Calculated properties

MS-B86bl predicts that the I_Se defect (site 2 of 2) in BiCu₂LaO₂Se₂ (No. 99) (1 in 8) has a calculated HOMO-LUMO gap of 0.000 eV.
r2SCAN with HSE06 band edges predicts that the F_S defect in Cd₄OS₃ (No. 31) (site 4b at 0.25 0.33 0.11) has a (0/+) thermodynamic transition level above the valence band edge of 1.75 eV and a (0/+) thermodynamic transition level below the conduction band edge of 0.02 eV.
r²SCAN gives MgSrZn₁₀ (No. 47) a reflectivity (450 nm) of 72 %, a reflectivity (550 nm) of 69 %, a reflectivity (633 nm) of 66 % and a reflectivity (650 nm) of 66 %.
r2SCAN+rVV10 predicts that Na2TlSb (Fm-3m) has a G of 23 GPa and a Young's modulus E of 54 GPa.
r2SCAN+U predicts that La2Cu(SeO3)4 (P21/c) has a calculated minimum direct energy gap of 2.55 eV.
r²SCAN predicts that the (11-20) As₂Hg surface (No. 164) (5.5 Å film) (remark: doubtful: it includes the strain energy of another functional's geometry) has a surface energy σ of 0.33 J/m².
r2SCAN+rVV10 with HSE06 band edges gives RuAl(110) on YOF(0001) (rhombohedral oxyfluoride structure) an n-type Schottky barrier height of 3.07 eV.
HISS predicts that the (11-20) BeSe₄Zn₃ surface (No. 160) (7.8 Å film) has a surface electron affinity χ of 3.12 eV.
r2SCAN+rVV10 gives a self-trapped hole polaron in ordered Mg₀.₇₅Hg₀.₂₅Te (No. 215) (remark: no self-trapped carrier was found) an energy gain upon self-trapping of 0.00 eV.
HSE06 with spin–orbit coupling gives electrons in HgZnSeS (R3m) a thermoelectric power at 600 K and a carrier density of 1e+18 cm⁻³ of -302 uV/K and a thermoelectric power at 600 K and a carrier density of 1e+19 cm⁻³ of -131 uV/K.
r²SCAN predicts that stannite Cu2HgGeS4 (I-42m) has an rms displacement of Hg along one axis at 0 K of 4.4 pm and an rms displacement of Hg along one axis at 300 K of 14.2 pm.
r²SCAN predicts that Au₂InRhSr₈ (No. 10) has a closest Sr–Rh contact distance of 2.92 Å, a closest Sr–Au contact distance of 3.12 Å and a closest Sr–In contact distance of 3.29 Å.
r²SCAN predicts that K₃O₄Pd₂ (No. 63) has a V/N of 17.6 Å³/atom.
rev-vdW-DF2 gives HfPtS₃Te (No. 156) (+4.5% uniaxial strain along [0001]) a calculated band gap E_g of 0.25 eV.
r²SCAN predicts that ordered Ti₂Ga₀.₅Al₂.₅ (No. 83) has a G of 86.6 GPa, a Young's modulus E of 209 GPa, a transverse contraction ratio of 0.21, a calculated density of 4.18 g/cc, a K of 120 GPa and a universal elastic anisotropy (A_U) of 0.40.
r²SCAN gives Au₄HfZn₃ (No. 123) an average volume of hafnium atoms by Bader partitioning of 12.8 Å3, an average volume of gold atoms by Bader partitioning of 21.1 Å3 and an average volume of zinc atoms by Bader partitioning of 12.1 Å3.
r2SCAN+rVV10 gives zinc phosphorus triselenide (Zn₂P₂Se₆) (No. 148) a basal-plane hole effective mass of 0.46 m_e.
GGA-PBEsol gives Cd substituting for In in Np2Pd2In (P4/mbm) (1 in 6) (remark: not the ground state) a lattice parameter a of 7.496 Å, a c-axis lattice parameter of 3.777 Å, an average distance from the dopant site to its 4 nearest neighbors of 2.927 Å and a change in average atomic volume of -0.115 %.
r²SCAN predicts that CuPd₅Ti₂ (No. 139) has a bare plasma frequency ω_pl of 2.86 eV, a root-mean-square Fermi velocity of 2.68 ×10⁵ m/s, a bulk resistivity × electron mean free path of 18.3 ×10⁻¹⁶ Ω m², an ω_p,min of 2.71 eV, a maximum plasma frequency of 3.13 eV and a ρλ product along the best axis of 15.1 ×10⁻¹⁶ Ω m².
r2SCAN+rVV10 predicts that the NbSe₂–ML MoTe₂ interface has a rigid work of separation of 0.363 J/m², an interface distance d of 3.386 Å, a WF of the contact of 5.796 eV and a vacuum level (VL) shift due to the added sheet of -0.725 eV.
r2SCAN shifted to the HSE06 gap gives Bi₂ClGdO₄ (No. 123) a static index of refraction (electronic only) of 2.20, an electronic dielectric constant of 4.84, a 589 nm refractive index of 2.27, a long-wavelength refractive-index anisotropy of 0.089, a 589 nm birefringence of 0.088 and an energy at which direct absorption first reaches 1 per micrometre of 3.18 eV.
r²SCAN gives Hf2SnN (R-3m) (remark: doubtful; without LO-TO splitting) a highest-frequency Γ mode without LO–TO splitting of 530 cm⁻¹.
r2SCAN+U shifted to the HSE06 gap predicts that Li2MnCl5 (Cm) has a static index of refraction (electronic only) of 1.79, an electronic dielectric constant of 3.21, a 589 nm refractive index of 1.88, a long-wavelength refractive-index anisotropy of 0.210, a 589 nm birefringence of 0.290 and an energy at which direct absorption first reaches 1 per micrometre of 2.68 eV.
GGA-PBEsol predicts that NNb₃ (No. 20) has a B_0 of 228 GPa.